First-principles data

Formula & Symmetry & Functional & Remark & Result \\
\hline
α-SrCN2 & Pnma & r²SCAN+rVV10 & - & unit cell volume (16 atoms) 262.7 Å³; volume per atom 16.42 Å³ \\
Ba2Au3Ga & Pmm2 & r2SCAN meta-GGA & - & cell volume V 169.1 Å³; number of atoms in the cell 6 \\
magnesium gold antimonide (MgAuSb) & P4/nmm & r²SCAN+rVV10 & - & unit cell volume 133.5 Å³; number of formula units Z 2 \\
V-Cr-In compound V6Cr5In & Immm & DFT (PBEsol) & - & unit-cell volume 304.6 Å³; number of atoms in the cell 24; volume per atom 12.69 Å³ \\
Pd-Au-Zn compound PdAu2Zn & I-4m2 & r2SCAN meta-GGA & - & cell volume V 126.9 Å³; number of formula units Z 2; volume per atom 15.87 Å³ \\
potassium copper telluride (KCuTe) & P63/mmc & HSE06 hybrid DFT & - & conventional cell volume (Z = 2) 175.7 Å³; volume per atom 29.28 Å³ \\
moschelite (HgI) & I4/mmm & PBEsol+D3(BJ) & doubtful: it relaxed to a cell whose proportions differ from the given one's by over 8% & unit cell volume 230.6 Å³; number of atoms in the cell 8 \\
La8RhIn2 & C2/m & r2SCAN meta-GGA & - & unit cell volume (Z = 2) 697.0 Å³ \\